DFT results

| crystal | space group | functional | wavelength of the dip in reflectivity [nm] | reflectivity at the bottom of the spectral dip [%] |
|---|---|---|---|---|
| HfGeS | P4/nmm | r2SCAN | 690 | 39 |
| Ba-Mg-Ag compound Ba6Mg5Ag | Cmmm, #65 | r2SCAN | 700 | 42 |
| ordered Hf0.5Ti0.5Al3 | P4/mmm, #123 | r2SCAN | 610 | 44 |
| Fe3GeTe2 (iron germanium telluride) | P6_3/mmc, #194 | r2SCAN+rVV10 | 610 | 48 |
| EuGe2-type barium silicide | - | r2SCAN | 430 | 38 |
| SrAu2BiSb | P21/m | r2SCAN+rVV10 | 520 | 47 |
| La-Ir-Ag compound La6IrAg5 | Cmmm, #65 | r2SCAN | 670 | 46 |
| Mo-Pd compound MoPd | Pmma, #51 | r2SCAN | 460 | 59 |
| Ba-Mg-Zn compound BaMgZn | C2/m, #12 | r2SCAN | 560 | 49 |
| Sc3ON2 | Immm, #71 | r2SCAN | 530 | 1 |
| LaNiPdAl5 | Imm2 | r2SCAN | 690 | 52 |
| Ca-Sc-Rh compound CaSc3Rh4 | R-3m, #166 | r2SCAN | 420 | 27 |
| lanthanum titanium rhodium phosphide (La2TiRh3P4) | P-4m2, #115 | r2SCAN | 670 | 44 |
| LaYGeSe | R3m | r2SCAN+rVV10 | 580 | 31 |
| Sc2TiRh5B2 | P4/mbm | r2SCAN | 630 | 45 |
| Mg-Ni-Au compound Mg2NiAu | P4/mmm, #123 | r2SCAN | 540 | 64 |
| Pd-Au-Zn-Al compound PdAuZnAl | P4mm, #99 | r2SCAN | 520 | 44 |
| rubidium copper scandium selenide (RbCuScSe3) | P2_1/m, #11 | r2SCAN+rVV10 | 720 | 13 |
| Ca-La-Ir compound Ca2LaIr | Cmcm, #63 | r2SCAN+rVV10 | 480 | 42 |
| Ca-Ag-Ga-Al compound CaAg2GaAl | Imm2, #44 | r2SCAN | 620 | 62 |
| Zn5Al3 | Cmmm | r2SCAN | 580 | 72 |
| Ba-Mg-Pd compound BaMgPd | P4/nmm, #129 | r2SCAN | 570 | 50 |
| scandium ruthenium gallium germanide (Sc3Ru3GaGe2) | P-62m, #189 | r2SCAN | 520 | 46 |
| Zr-Ag-Al compound ZrAgAl2 | P4/mmm, #123 | r2SCAN | 600 | 42 |
| Ac-Rh compound Ac2Rh | R-3m, #166 | r2SCAN+rVV10 | 540 | 46 |
| HfAs2 | Pnma | r2SCAN | 610 | 49 |
| strontium palladium boride (SrPd3B) | Pm-3m, #221 | r2SCAN | 400 | 31 |
| calcium zinc silicide (CaZn6Si2) | P4/mmm, #123 | r2SCAN | 510 | 59 |
| strontium gold germanide (Sr2Au5Ge) | I4mm, #107 | r2SCAN | 540 | 53 |
| Sr-Sc-Pt-In compound SrScPt2In | I-4m2, #119 | r2SCAN | 500 | 35 |
| B2 YbTl | - | r2SCAN | 530 | 59 |
| Mg-Zr-Ni compound MgZrNi2 | P4/mmm, #123 | r2SCAN | 580 | 43 |